DFT results

crystal & symmetry & theory & result \\
\hline
Zr3Co2Ru & Cmmm, #65 & r2SCAN & volume of the conventional unit cell (12 atoms) 202.0 Å³ \\
Ta2Ti2CN & Pm, #6 & MACE-MPA-0 (machine-learned potential) & volume of the conventional unit cell (Z = 1) 78.94 Å³ \\